anglesite (PbSO4) (Pnma) / AM05 / calculated least direct gap: 4.33 eV